First-principles data

- Sr₃Al₂As₄ in C2/c, Al interstitial, at the defect's most favorable μ limit: r2SCAN+rVV10 with HSE06 band edges ΔHf (EF = E_VBM + Eg/2) 2.63 eV
- C in Fd-3m, interstitial Ag, in the growth that favours it most: r2SCAN with HSE06 band edges ΔHf (EF = E_VBM + Eg/2) 26.06 eV
- Os₂Si₃ (osmium sesquisilicide) in Pbcn, In on the Si site, Wyckoff 8d, x = 0.13, y = 0.4, z = 0.4, optimal growth conditions for forming this defect: r2SCAN with HSE06 band edges ΔHf (EF = E_VBM + Eg/2) 1.19 eV
- orthorhombic CsAgCl₂, H interstitial, at the defect's most favorable μ limit: r2SCAN+rVV10 with HSE06 band edges (remark: further charges may be stable) ΔHf (EF = E_VBM + Eg/2) 2.11 eV
- 3R-tungsten disulfide, P on the S site, 3a site at x = 0, y = 0, z = 0.42, growth conditions giving the lowest defect formation energy: r2SCAN+rVV10 with HSE06 band edges ΔHf (EF = E_VBM + Eg/2) 0.43 eV
- TiFeRuSi in F-43m, Fe vacancy, in the growth that favours it most: r2SCAN with HSE06 band edges (remark: further charges may be stable) ΔHf (EF = E_VBM + Eg/2) 0.33 eV
- Sb₂Te₃ (antimony telluride) in C2/m, N on the Te site, 4i site at (0.36, 0, 0.5), under the growth conditions most favorable for the defect: r2SCAN+rVV10 with HSE06 band edges (remark: further charges may be stable) ΔHf (EF = E_VBM + Eg/2) 2.41 eV
- pseudowollastonite-type strontium metasilicate, Li on the Sr site, at (0.09, 0.24, 0.5), Wyckoff 8f, defect E_form minimized over allowed chemical potentials: r2SCAN with HSE06 band edges (remark: further charges may be stable) ΔHf (EF = E_VBM + Eg/2) 0.91 eV
- AgGa₃As₂Se₂ in P4̄m2, Sr on the Ag site, at the defect's most favorable μ limit: r2SCAN with HSE06 band edges ΔHf (EF = E_VBM + Eg/2) 1.40 eV
- fergusonite yttrium niobate, Cl on the O site, at (0.16, 0.29, 0.66), Wyckoff 8f, defect E_form minimized over allowed chemical potentials: r2SCAN with HSE06 band edges (remark: further charges may be stable) ΔHf (EF = E_VBM + Eg/2) 1.26 eV
- Sr₂O(CN₂) in R3̄m, H interstitial, at the defect's most favorable μ limit: r2SCAN with HSE06 band edges ΔHf (EF = E_VBM + Eg/2) 1.39 eV
- Cu₃VTe₃S in R3m, N on the S site, at the defect's most favorable μ limit: r2SCAN with HSE06 band edges ΔHf (EF = E_VBM + Eg/2) 1.66 eV